Calculated properties

C12H8Cl2CuN4 (P21/c) by HSE06 => sizes of the largest moments within atomic spheres (Cu) 0.69 μB
K6AgSn2 (R-3m) by HSE06 => sizes of the largest moments within atomic spheres (Sn) 0.12 μB
K3Fe2(PO4)3 (C2/c) by HSE06 => sizes of the largest moments within atomic spheres (Fe) 4.04 μB
KAu2O4 (I4_1/a) by HSE06 => sizes of the largest moments within atomic spheres (O) 0.17 μB, sizes of the largest moments within atomic spheres (Au) 0.13 μB
Ag2CrO2 (P-3m1) by HSE06 => sizes of the largest moments within atomic spheres (Cr) 2.43 μB
ZnNiFe4O8 (R3m) by HSE06 => sizes of the largest moments within atomic spheres (Fe) 4.06 μB, sizes of the largest moments within atomic spheres (Ni) 1.64 μB, sizes of the largest moments within atomic spheres (O) 0.30 μB
NiIr2S4 (Fd-3m) by HSE06 => sizes of the largest moments within atomic spheres (Ni) 1.43 μB
Cs2Cu3CoF10 (P-1) by HSE06 => sizes of the largest moments within atomic spheres (Co) 2.63 μB, sizes of the largest moments within atomic spheres (Cu) 0.83 μB
VS4I (P-1) by HSE06 => sizes of the largest moments within atomic spheres (V) 1.08 μB
MnH2P4O12 (P2_1/c) by HSE06 => sizes of the largest moments within atomic spheres (Mn) 4.29 μB
perovskite CaRhO3 by HSE06 => sizes of the largest moments within atomic spheres (Rh) 0.54 μB, sizes of the largest moments within atomic spheres (O) 0.12 μB
double perovskite La2CoRuO6 by HSE06 => sizes of the largest moments within atomic spheres (Co) 2.60 μB, sizes of the largest moments within atomic spheres (Ru) 1.17 μB
BiFeSbO6 (P312) by HSE06 => sizes of the largest moments within atomic spheres (Fe) 3.96 μB
Cs2CaVBr6 (R-3m) by HSE06 => sizes of the largest moments within atomic spheres (V) 2.59 μB
Li2CeCoO4 (I-42m) by HSE06 => sizes of the largest moments within atomic spheres (Co) 2.50 μB
NiTiTeO6 (P-31c) by HSE06 => sizes of the largest moments within atomic spheres (Ni) 1.77 μB